Simulation summary

- CsI3Yb in Pnma, (001) slab, 12.5 Å thick layer: DFT-PBEsol surface formation energy 0.20 J/m^2
- Er2Ru3Ge5 in Ibam, (010) surface, ending in Ge over Ru: DFT-r2SCAN surface formation energy 1.45 J/m^2
- AgAu2Zn in P4/mmm, (110) slab, 10.4 Å thick layer: WC (remark: doubtful: it includes the strain energy of another functional's geometry) surface formation energy 1.31 J/m^2
- AlHfNi in P-62m, (11-20) slab, ISPIN = 1: DFT-r2SCAN surface formation energy 2.23 J/m^2
- Cu3PSe4 in I-42m, (111) slab: r²SCAN+rVV10 (remark: may be polar) surface formation energy 0.52 J/m^2
- Ba3Sr in Cmcm, (001) slab, 6.8 Å thick layer: DFT-PBEsol surface formation energy 0.36 J/m^2
- chalcopyrite GeSb2Zn in I-42d, (100) slab: r²SCAN+rVV10 surface formation energy 0.71 J/m^2
- CaGe2N2Sr2 in P2_1/m, (20-1) slab: DFT-r2SCAN surface formation energy 0.76 J/m^2
- AsLiSr in Pnma, (111) slab: DFT-r2SCAN surface formation energy 0.78 J/m^2
- N3Zr4 in P4/mmm, (101) slab: DFT-r2SCAN surface formation energy 1.99 J/m^2
- CoGe2Y in Cmcm, (100) slab, 6.1 Å thick layer: DFT-HSE06 (remark: doubtful: it includes the strain energy of another functional's geometry) surface formation energy 1.54 J/m^2
- Ag2S in Cmcm, (130) slab: DFT-r2SCAN surface formation energy 0.38 J/m^2
- BaSb2Zr in I-42d, (001) slab: r²SCAN+rVV10 surface formation energy 0.47 J/m^2
- cubic GaS8V4, (100) slab, terminated by 4 S, with 2 V beneath: DFT-r2SCAN surface formation energy 0.37 J/m^2
- CdPbSn2Te4 in C2/m, (010) slab, 6.6 Å thick layer: rev-vdW-DF2 (remark: doubtful: it includes the strain energy of another functional's geometry) surface formation energy 0.48 J/m^2
- Ta2W in Cmcm, (110) slab, 9.4 Å thick layer: DFT-HSE06 (remark: doubtful: it includes the strain energy of another functional's geometry) surface formation energy 3.35 J/m^2